ZnGa₂SnN₄ (space group I4̄2m, No. 121) by SCAN+rVV10 => unit cell volume (Z = 2) 197.1 Å³, volume per atom 12.32 Å³
β-quartz SiO₂ by r²SCAN => unit cell volume (9 atoms) 122.8 Å³, volume per atom 13.65 Å³
ScZn2Te3F (space group P-6m2) by PBEsol => unit cell volume 144.4 Å³, number of atoms in the cell 7, volume per atom 20.63 Å³
B₅N₄P (space group I4̄m2, No. 119) by PBEsol => unit cell volume (Z = 2) 137.2 Å³, volume per atom 6.862 Å³
GaPS₃Se (space group P1, No. 1) by PBEsol => unit cell volume 137.4 Å³, number of atoms in the cell 6
ordered InAs₀.₇₅P₀.₂₅ (space group P4̄3m, No. 215) by GFN1-xTB (tight binding) => unit cell volume (8 atoms) 221.2 Å³
La₃GaO₆ (space group Cmc2₁, No. 36) by r²SCAN => unit cell volume (40 atoms) 632.4 Å³
Pt₂ZnGa (space group P4/mmm, No. 123) by r²SCAN => unit cell volume (4 atoms) 57.80 Å³, volume per atom 14.45 Å³
BeCrN2 (space group R3m) by r²SCAN => unit cell volume (hexagonal axes, Z = 3) 90.84 Å³
RuFe₂Pd (space group P4/mmm, No. 123) by PBE (remark: doubtful) => unit cell volume (4 atoms) 54.44 Å³
ScPd2Sb (space group Immm) by PET-OMat-S (machine-learned potential) => unit cell volume 144.6 Å³, number of atoms in the cell 8
Sr₄Mg₄SnGe₃ (space group Pm, No. 6) by r²SCAN => unit cell volume 320.5 Å³, number of atoms in the cell 12, volume per atom 26.70 Å³
HgAl2CrCl8 (space group P-4) by r²SCAN+U => unit cell volume 352.3 Å³, number of atoms in the cell 12
AgCdGaTe3 (space group C2221) by r²SCAN+rVV10 => unit cell volume (24 atoms) 757.2 Å³, volume per atom 31.55 Å³
Ba2AlBiO6 (space group Fm-3m) by MACE-MPA-0 (machine-learned potential) => unit cell volume 564.2 Å³, number of atoms in the cell 40
BiSbTe₂ (space group P3m1, No. 156) by PBEsol => unit cell volume 389.0 Å³, number of formula units Z 3
Mn₆CdGaC₂ (space group P4/mmm, No. 123) by SevenNet-0 (machine-learned potential) => unit cell volume (10 atoms) 118.5 Å³
SrHg2Mg2 (space group I4/mmm) by r²SCAN+rVV10 => unit cell volume 259.0 Å³, number of formula units Z 2
Ca₂PtO₄ (space group Pbam, No. 55) by optB86b-vdW => unit cell volume (Z = 2) 176.7 Å³
LaTi₂Zn (space group P4/mmm, No. 123) by r²SCAN => unit cell volume (4 atoms) 80.50 Å³, volume per atom 20.13 Å³
K2PbSnO3 (space group R3m) by r²SCAN => unit cell volume (hexagonal axes) 462.0 Å³, number of formula units Z 3, volume per atom 22.00 Å³
In₂AlNAs₂ (space group P3̄m1, No. 164) by PET-OMAD-S (machine-learned potential) => unit cell volume 105.6 Å³, number of formula units Z 1
ZrFe₅Ge (space group P4/nmm, No. 129) by r²SCAN => unit cell volume (Z = 10) 970.2 Å³
InAl₃As₄ (space group P4̄m2, No. 115) by LDA => unit cell volume 188.3 Å³, number of formula units Z 1, volume per atom 23.54 Å³
Zr₂TcH₆ (space group I4/mmm, No. 139) by PBEsol => unit cell volume 144.9 Å³, number of formula units Z 2
SrCd₂P₂ (space group P3̄m1, No. 164) by r²SCANh => unit cell volume 119.6 Å³, number of formula units Z 1
alpha-ZrSi by PBE => unit cell volume 142.1 Å³, number of formula units Z 4
Ba2ScHfO6 (space group Fm-3m) by r²SCAN => unit cell volume (Z = 4) 583.8 Å³
Sr₃WSe₆ (space group C2/m, No. 12) by PBEsol => unit cell volume (20 atoms) 561.4 Å³
CdHg2SnTe4 (space group I-4) by CAM-B3LYP => unit cell volume (16 atoms) 614.7 Å³
Cr₃Sn (space group Pm3̄n, No. 223) by HSE06 => unit cell volume 105.1 Å³, number of atoms in the cell 8
LaTaO4 (space group P-4m2) by PET-OMat-S (machine-learned potential) => unit cell volume (Z = 1) 76.38 Å³, volume per atom 12.73 Å³